Simulation summary

Compound, Functional, Formation energy [eV/atom], observed
CrB-type ThRh, r²SCAN, -1.00, "formation enthalpy -232.6 kJ/mol, or -1.205 eV/atom (orthorhombic, 298 K)"